First-principles data

Calculations on Sc3Au5 [P-62m] with DFT-r2SCAN yield a real relative permittivity (n² − k²) at 633 nm of 1.9 and an imaginary permittivity ε″ at 633 nm of 16.
With DFT-r2SCAN, we obtain for MnNi3 [C2/m, No. 12] a real relative permittivity (n² − k²) at 633 nm of -5.4 and an imaginary permittivity ε″ at 633 nm of 20.